Calculated properties

With HSE06, we obtain for PSe3Cl (P21) a theoretical energy band gap of 2.56 eV.
Calculations on O on P's site next to a vacancy of P in zinc-blende InP (F-43m) with HSE06 (remark: the host may rearrange around O_P–v_P(+2); the host may rearrange around O_P–v_P(0)) yield a (2+/0) level relative to the valence band maximum of 0.73 eV and a (2+/0) level's depth below the conduction band minimum of 0.62 eV.
Calculations on NiPtGe₄ (P2₁2₁2) with r²SCAN yield an E_f of -0.20 eV per atom.
With r²SCAN+rVV10, we obtain for Ag₄Te₃Se₂ (C2/m) a Se 4p PDOS per atom integrated over occupied states of 4.6 and a centre of gravity of the occupied Se 4p states with respect to the Fermi energy of -3.14 eV.
Calculations on CrI3 (C2/m) with r²SCAN+U+rVV10 yield a VBM offset between the two spin channels of 0.16 eV and a spin splitting between the conduction band edges of 1.60 eV.
With r²SCAN+SOC, we obtain for Sc₂Fe₃Ga₄ (Fmmm) a scandium orbital moment m_orb for S ∥ c of -0.005 μ_B.
Calculations on a neutral Si vacancy (next to 2 Ge and 2 Si) in Ge5Si3 (P-4m2) (32-atom cell, Ge-rich) with HSE06 (remark: doubtful: it includes the strain energy of another functional's geometry) yield an E_form of 3.49 eV.
With r²SCAN, we obtain for amorphous Hf52Ti26Zr22 oxide (remark: a learned potential made the glass) a static k value of 22.6.
With HSE06, we obtain for Cu2MgF6 (Pnnm) a theoretical smallest direct band-gap energy E_g,dir of 4.85 eV.
With HSE06, we obtain for Sc₃Ni₂Zn (P4/mmm) ((100) plane strained biaxially by -1.2%) a lowest Γ-point phonon frequency excluding acoustic modes (imaginary reported as negative) of 88.06 cm⁻¹.
With r²SCAN+rVV10, we obtain for Ag₃PS₄(100) [Pmn2₁] covered by BAs(100) [F4̄3m] an interface separation energy of 1.14 J/m2 and a minimum atom–atom distance between film and substrate of 2.33 Å.
Calculations on GaSb3O6 (Cc) with r²SCANh yield a theoretical energy band gap of 4.24 eV.
Calculations on n-type carriers in Ruddlesden–Popper Nd₂Ti₂O₅S₂ with HSE06 yield a S at carrier concentration 1e+18 cm⁻³ and T = 900 K of -667 μV K⁻¹, a S at carrier concentration 1e+19 cm⁻³ and T = 900 K of -468 μV K⁻¹, a S at carrier concentration 1e+20 cm⁻³ and T = 900 K of -271 μV K⁻¹ and a S at carrier concentration 1e+21 cm⁻³ and T = 900 K of -90 μV K⁻¹.
With r²SCAN, we obtain for HfRh₆Zn₅ (Cmmm) a density of states at the Fermi level with spin-orbit coupling of 0.36 per eV per atom and a SOC-corrected cohesive energy of 4.36 eV per atom.
With HSE06, we obtain for O substituting for N (ON) in c-BN a (1+/1-) level relative to the valence band maximum of 5.41 eV and a (1+/1-) level's depth below the conduction band minimum of 0.38 eV.
Calculations on Ag₂Cr₂SnS₆ (C2/m) (T = 600 K) with r²SCAN yield a cubic-to-harmonic force ratio in percent at classical thermal displacements of 24, a four-phonon percentage of the total scattering rate of heat-carrying phonons of 26 and an off-diagonal contribution to lattice thermal conductivity in percent of 8.
With r²SCAN, we obtain for RbAg₂TiF₈ (P1̄) a m_h* at 3° from [11̄1] of 4.3 m_0 and a m_h* at 28° from [111] of 11 m_0.
With r²SCAN+U shifted to the HSE06 gap, we obtain for RaSr₃Co₄O₁₂ (P1) a principal refractive index at 589 nm (axis inclined 21° to c) of 2.37, a real part of the refractive index at 589 nm with the electric field 17° off the b axis of 2.38 and an index of refraction at 589 nm along a principal axis tilted 10° from a of 2.75.
Calculations on Ba₂CaAmO₆ (P2₁/c) with r²SCAN yield a magnetization of 0.22 T.
Calculations on Ca2Hf3O8 (C2/m) (+2.25% shear strain between [100] and [010]) with GGA-PBEsol yield a lowest Γ-point phonon frequency excluding acoustic modes (imaginary reported as negative) of 86.26 cm⁻¹, an average electronic part of the relative permittivity of 3.904 and a static refractive index n(0) averaged over directions of 1.976.
With r²SCAN, we obtain for Ca₃PdZn₂ (Pnma) an ω_p of 3.08 eV, a Fermi-surface rms average of v_F of 3.89 ×10⁵ m/s, a bulk resistivity × electron mean free path of 21.8 ×10⁻¹⁶ Ω m², a minimum plasma energy ħω_p of 2.58 eV, a largest principal value of ω_p of 3.81 eV and a ρλ along the most favorable axis of 15.8 ×10⁻¹⁶ Ω m².
With r²SCAN, we obtain for Y2Pt3GaSi4 (P-4m2) an Y 4d partial density of states at the Fermi level per eV per Y atom of 0.47, a Pt 5d partial density of states at the Fermi level per eV per Pt atom of 0.15, a Ga 4s partial density of states at the Fermi level per eV per Ga atom of 0.069, a Ga 4p partial density of states at the Fermi level per eV per Ga atom of 0.14 and a Si 3p partial density of states at the Fermi level per eV per Si atom of 0.21.
With r²SCAN+U, we obtain for TiSnNbO₆ (P3̄1c) a resistivity × MFP, worst axis of 35.8 ×10⁻¹⁶ Ω m².
Calculations on P substituting for Si (PSi) in GeSi₂O₆ (C2/c) (growth conditions most conducive to defect formation) with r²SCAN with HSE06 band edges yield an E_form (E_F at midgap) of -0.02 eV.